[r2SCAN+rVV10] YB3O6 (#72): net moment per formula unit = 0.00 μB
[r2SCAN+rVV10] LaY2P3 (P-3m1): net moment per formula unit = 0.00 μB